With rev-vdW-DF2, we obtain for Pb2Sr2NaB3N6 in Fmmm, no. 69 a volume of the unit cell (56 atoms) of 883.9 Å³.

With hybrid DFT (HSE06), we obtain for wurtz-kesterite ZnCu2GeO4 a unit-cell volume of 193.4 Å³ and a number of formula units Z of 2.

Calculations on NiP2SnSe6 in C2, no. 5 with rev-vdW-DF2 yield a conventional cell volume of 483.0 Å³ and a number of atoms in the cell of 20.

With DFT-PBE, we obtain for delafossite FeCuO2 in R-3m, no. 166 a volume of the unit cell (hexagonal axes, 12 atoms) of 139.3 Å³.

With DFT (LDA), we obtain for Ga2SbCl in P-6m2, no. 187 a cell volume of 206.5 Å³, a number of atoms in the cell of 8 and a volume per atom of 25.81 Å³.

With DFT-PBEsol, we obtain for L21 Ni2MgSb a volume of the conventional unit cell of 226.2 Å³ and a number of atoms in the cell of 16.

Calculations on LiPb2ReO6 in Fm-3m with DFT-PBEsol yield a volume of the unit cell (40 atoms) of 491.2 Å³ and a volume per atom of 12.28 Å³.

Calculations on CdHgS2 in I-42d, no. 122 with r²SCAN+rVV10 yield a volume of the unit cell of 405.0 Å³ and a number of formula units Z of 4.

Calculations on Hg2GeSiAs4 in I-4, no. 82 with hybrid DFT (HSE06) yield a cell volume V of 393.0 Å³, a number of formula units Z of 2 and a volume per atom of 24.56 Å³.

With PET-OMat-S (machine-learned potential), we obtain for Fe3Mn in R-3m, no. 166 a volume of the unit cell (hexagonal axes, 12 atoms) of 134.3 Å³.

With r²SCAN+rVV10, we obtain for LuRbO2 in R-3m, no. 166 a volume of the unit cell (hexagonal axes, Z = 3) of 193.6 Å³.

With PET-OMat-S (machine-learned potential), we obtain for Zn3HgMg2S6 in P3m1, no. 156 a cell volume of 266.7 Å³, a number of formula units Z of 1 and a volume per atom of 22.22 Å³.

With SevenNet-0 (machine-learned potential), we obtain for L12 In3Yb a unit cell volume of 102.7 Å³ and a number of atoms in the cell of 4.

With PET-MAD-S 1.6 (machine-learned potential), we obtain for In2CaSi2 in P4mm, no. 99 a volume of the unit cell of 141.0 Å³ and a number of atoms in the cell of 5.

Calculations on Fe11Pt5 in P4/mmm with DFT (r2SCAN) yield a volume of the conventional unit cell of 213.0 Å³ and a number of atoms in the cell of 16.

Calculations on CoI3 in C2/m with rVV10 yield a unit cell volume (16 atoms) of 501.9 Å³.

Calculations on ZrHfO4 in P-4m2, no. 115 with DFT (r2SCAN) yield a volume of the unit cell (6 atoms) of 66.72 Å³.

Calculations on KO3Cl phase II in R3m with MACE-MPA-0 (machine-learned potential) (remark: doubtful: it relaxed to a cell whose proportions differ from the given one's by over 8%) yield a unit-cell volume (hexagonal axes) of 284.2 Å³ and a number of formula units Z of 3.

With DFT-PBE, we obtain for Zr4Hf3N7 in C2/m, no. 12 a conventional cell volume (Z = 2) of 334.2 Å³.

Calculations on Y5SbP4 in Immm, no. 71 with SevenNet-0 (machine-learned potential) yield a cell volume V of 486.4 Å³ and a number of atoms in the cell of 20.

Calculations on Zn2RuY in I4/mmm, no. 139 with DFT-PBEsol yield a volume of the conventional unit cell (Z = 2) of 130.6 Å³.

With DFT-PBEsol, we obtain for Sc3C in Immm, no. 71 (remark: doubtful: it relaxed to a cell whose proportions differ from the given one's by over 8%) a unit cell volume of 151.1 Å³, a number of atoms in the cell of 8 and a volume per atom of 18.88 Å³.

With hybrid DFT (HSE06), we obtain for Ni4Ag in R-3m (remark: doubtful) a unit cell volume (hexagonal axes) of 190.9 Å³ and a number of formula units Z of 3.

Calculations on InSi2N in P63/mmc, no. 194 with DFT-PBE yield a cell volume V (8 atoms) of 121.2 Å³.